First-principles data

ThPa₄O₁₀ (R3̄m, rhombohedral) by r²SCAN -> largest sphere-integrated spin magnetisation 0.66 μB